Boltzmann equation in PBEsol gives ordoñezite (ZnSb2O6) (temperature: 300, grain: 50) an average phonon thermal conductivity at 300 K from Boltzmann transport with the PBEsol functional of 15.91 W/m·K, a PBEsol Boltzmann-transport lattice thermal conductivity κl along the lowest-κ direction at 300 K of 15.66 W/m·K, a ratio of κph in the most conductive direction to that in the least conductive (300 K, Boltzmann equation, PBEsol) of 1.05, a mean relative phonon linewidth at 300 K (BTE, PBEsol) of 1.21 %, a coherence fraction κC/κL at 300 K (PBEsol, BTE) of 2.30 % and an average lattice thermal conductivity for a grain size of 50 nm at 300 K (BTE, PBEsol) of 7.60 W/m·K.

Experiment gives La2O2S (P-3m1) a thermal conductivity of 0.05 W/(cm K) (hexagonal, single crystal). Boltzmann equation in PBEsol predicts that hexagonal La2O2S (temperature: 300) has an average phonon thermal conductivity at 300 K from Boltzmann transport with the PBEsol functional of 11.06 W/m·K, a PBEsol Boltzmann-transport lattice thermal conductivity κl along the lowest-κ direction at 300 K of 8.76 W/m·K, a ratio of κph in the most conductive direction to that in the least conductive (300 K, Boltzmann equation, PBEsol) of 1.40, a mean relative phonon linewidth at 300 K (BTE, PBEsol) of 1.71 % and a coherence fraction κC/κL at 300 K (PBEsol, BTE) of 1.12 %.